trigonal Ba2OBrF [P3m1]
functional: DFT-HSE06
calculated band gap: 4.58 eV

monoclinic WCsOBr4 [C2]
functional: DFT-HSE06
calculated band gap: 1.77 eV

orthorhombic lithium gold selenide LiAuSe [Cmcm]
functional: DFT-HSE06
calculated band gap: 1.70 eV

indium bromide InBr3, nanosheet
functional: DFT-r2SCAN
calculated band gap: 3.56 eV